According to SevenNet-l3i5 (machine-learned potential), HfAu2In (Fm-3m) has a unit-cell volume (16 atoms) of 314.4 Å³.
According to r2SCAN, La1 Si1 Sr2 (P2<sub>1</sub>/c) has a volume of the conventional unit cell (64 atoms) of 2609 Å³.
At the SevenNet-l3i5 (machine-learned potential) level, Hf1 O4 Si1 (P2) shows a volume of the conventional unit cell (Z = 3) of 335.8 Å³ and a volume per atom of 18.66 Å³.
According to GFN1-xTB (tight binding), lonsdaleite (C) has a unit cell volume of 22.32 Å³ and a number of atoms in the cell of 4.
According to r2SCAN, ordered Hf<sub>0.5</sub>Ti<sub>0.5</sub>O<sub>2</sub> (I4<sub>1</sub>/amd) has a unit cell volume of 289.9 Å³ and a number of atoms in the cell of 24.
According to r2SCAN, O4 W1 Zn1 (P2/c) has a volume of the conventional unit cell of 131.5 Å³ and a number of atoms in the cell of 12.
At the PBEsol level, Al2 As2 In1 P1 (Imm2) shows a unit cell volume (12 atoms) of 283.5 Å³.
According to LAK, Cr3Si-type Nb<sub>3</sub>Rh has a conventional cell volume (8 atoms) of 144.6 Å³.